Calculated properties

The v_Ni^× defect in Ni2Al9 in P21/c (44-atom cell, Al-rich) was studied in DFT (LDA) (remark: doubtful: it includes the strain energy of another functional's geometry), where its formation enthalpy equals 0.7 eV.
The v_Pd^× defect in CaPdIn4 in P21/m (24-atom cell, from the pure elements) was studied in PET-MAD-S 1.6 (machine-learned potential), where its formation enthalpy equals 1.6 eV.
The Hg_S^× defect (next to 4 Zn) in HgZn5S3Se3 in Pm (24-atom cell, from the pure elements) was studied in DFT (LDA) (remark: doubtful: it includes the strain energy of another functional's geometry), where its formation enthalpy equals 3.7 eV.